crystal, space group, functional, bare plasma frequency ωpl [eV], rms electron group velocity at EF [×10⁵ m/s], ρλ [×10⁻¹⁶ Ω m²], minimum plasma frequency [eV], highest plasma frequency ωp in any direction [eV], resistivity × MFP along the best axis [×10⁻¹⁶ Ω m²]
lanthanum palladium telluride (La2PdTe), Cmcm, r²SCAN+rVV10, 2.35, 3.05, 29.7, 1.51, 2.73, 23.0